Cd4Zn2S3Se3 [P3m1] was studied in Stillinger-Weber (force field), where its unit cell volume equals 294.1 Å³, its number of formula units Z equals 1 and its volume per atom equals 24.51 Å³.
LiFeO2 [Pna21] was studied in HSE06 hybrid DFT, where its unit cell volume equals 176.6 Å³ and its number of atoms in the cell equals 16.
Within optB88-vdW, TiPt2Al [Fm-3m] is found to have a unit cell volume (Z = 4) of 248.9 Å³.
TaNiCu4 [F-43m] was studied in TM, where its unit cell volume equals 292.8 Å³ and its number of atoms in the cell equals 24.